Calculations on YIn2SnSe4 (P2/m) with r2SCAN+rVV10 yield an Y 4d contribution to N(EF) in states per eV per Y atom of 0.26, an In 5s contribution to N(EF) in states per eV per In atom of 0.39, an In 5p contribution to N(EF) in states per eV per In atom of 0.036, a Sn 5s contribution to N(EF) in states per eV per Sn atom of 0.10, a Sn 5p contribution to N(EF) in states per eV per Sn atom of 0.26 and a Se 4p contribution to N(EF) in states per eV per Se atom of 0.20.